DFT results

Compound & Space group & Functional & DMC correction to the cohesive energy [eV per atom] \\
\hline
trigonal cesium tellurite & P$\bar{3}$m1 & diffusion Monte Carlo on cohesion (with LDA's fixed nodes, against r²SCAN) & -0.12 \\
chalcopyrite BeSiAs$_{2}$ & I$\bar{4}$2d & diffusion Monte Carlo on cohesion (with LDA's fixed nodes, against r²SCAN) & -0.09 \\
tetragonal ordered Sr$_{0.8}$Ca$_{0.2}$Cl$_{2}$ & I4/m & diffusion Monte Carlo on cohesion (with LDA's fixed nodes, against r²SCAN+rVV10) & -0.15 \\
trigonal Ba1 O6 Si1 Te1 & P312 & diffusion Monte Carlo on cohesion (with LDA's fixed nodes, against r²SCAN) & -0.08 \\